Simulation summary

DFT (LDA) gives Ni5Au (P4/mmm) a conventional cell volume (Z = 1) of 67.47 Å³.
DFT-PBEsol gives MnFe2 intermetallic (#69) a conventional cell volume of 128.5 Å³ and a number of formula units Z of 4.
DFT-r2SCAN predicts that BiTiSbO6 (#163) has a conventional cell volume of 235.1 Å³, a number of formula units Z of 2 and a volume per atom of 13.06 Å³.
DFT-PBEsol gives BaSn5 intermetallic (#191) a conventional cell volume (6 atoms) of 173.9 Å³.
DFT-r2SCAN gives NaSn intermetallic (#63) a conventional cell volume of 221.8 Å³, a number of atoms in the cell of 8 and a volume per atom of 27.73 Å³.
DFT-PBEsol gives InGaSSe2 (#9) a conventional cell volume of 509.8 Å³ and a number of formula units Z of 4.
BEEF-vdW predicts that Pt5NiGeSi2 (I-4m2) has a conventional cell volume (18 atoms) of 287.8 Å³ and a volume per atom of 15.99 Å³.
HISS gives VW2 intermetallic (#139) a conventional cell volume (6 atoms) of 88.20 Å³.
PET-OMat-S (machine-learned potential) gives PdPtNi6 intermetallic (#25) a conventional cell volume of 96.59 Å³ and a number of atoms in the cell of 8.
DFT-PBE gives Tb2Y4Ni2Ga (Immm) a conventional cell volume of 892.4 Å³, a number of formula units Z of 4 and a volume per atom of 24.79 Å³.
HSEsol predicts that ruthenium monosilicide (#216) has a conventional cell volume of 141.5 Å³ and a number of atoms in the cell of 8.
MACE-MPA-0 (machine-learned potential) predicts that Cu3BiO4 (I-42m) has a conventional cell volume (16 atoms) of 191.3 Å³.
r2SCAN+rVV10 predicts that Ta4VW5 intermetallic (#123) has a conventional cell volume (10 atoms) of 162.0 Å³.
r2SCAN+SOC predicts that HfBi2 intermetallic (#129) has a conventional cell volume (6 atoms) of 162.2 Å³ and a volume per atom of 27.03 Å³.
DFT-r2SCAN gives Zr3NbGa2 intermetallic (#164) a conventional cell volume (6 atoms) of 114.8 Å³ and a volume per atom of 19.14 Å³.
PBE+U gives the gadolinium silver germanide Gd2AgGe3 (#69) a conventional cell volume (48 atoms) of 1054 Å³.
DFT-r2SCAN predicts that Zr4In3Al intermetallic (#123) has a conventional cell volume of 170.1 Å³ and a number of formula units Z of 1.
DFT-PBE gives the calcium lead bromide Ca2PbBr6 (#164) a conventional cell volume (Z = 1) of 286.4 Å³.
DFT-PBEsol gives Cu2Al3 intermetallic (#139) a conventional cell volume (10 atoms) of 137.6 Å³.
DFT-PBEsol predicts that Zr2InN (P63/mmc) has a conventional cell volume of 136.3 Å³, a number of atoms in the cell of 8 and a volume per atom of 17.04 Å³.
DFT-HSE06 gives the yttrium niobium oxide YNb3O6 (#155) a conventional cell volume (hexagonal axes, Z = 3) of 378.6 Å³ and a volume per atom of 12.62 Å³.
DFT-r2SCAN gives the indium thorium molybdenum nitride InThMo2N5 (#143) a conventional cell volume (Z = 6) of 726.3 Å³.
DFT-r2SCAN predicts that cesium hexafluorotantalate (#148) has a conventional cell volume (hexagonal axes) of 435.1 Å³, a number of atoms in the cell of 24 and a volume per atom of 18.13 Å³.
rev-vdW-DF2 gives chlorofluoromethane (#4) a conventional cell volume of 133.6 Å³, a number of formula units Z of 2 and a volume per atom of 13.36 Å³.
DFT (LDA) gives SiSn (#194) a conventional cell volume of 85.78 Å³ and a number of formula units Z of 2.
DFT-PBE gives MgCo4O5 (R3m) a conventional cell volume (hexagonal axes) of 348.4 Å³ and a number of formula units Z of 3.
BEEF-vdW predicts that Ba6Mg19In4 intermetallic (#216) has a conventional cell volume of 3489 Å³ and a number of atoms in the cell of 116.
DFT-r2SCAN gives the tantalum aluminum carbide Ta3AlC2 (#194) a conventional cell volume (12 atoms) of 158.5 Å³.
r2SCAN+rVV10 gives Co5RuGe2Si (#38) a conventional cell volume (Z = 2) of 213.0 Å³.
optB88-vdW gives half-Heusler TiCoSb (F-43m) a conventional cell volume (12 atoms) of 204.0 Å³ and a volume per atom of 17.00 Å³.
DFT-r2SCAN predicts that the lutetium nickel antimonide Lu5Ni2Sb (#140) has a conventional cell volume of 715.5 Å³ and a number of atoms in the cell of 32.
SevenNet-0 (machine-learned potential) predicts that Ge3Si (#156) has a conventional cell volume of 181.9 Å³ and a number of formula units Z of 2.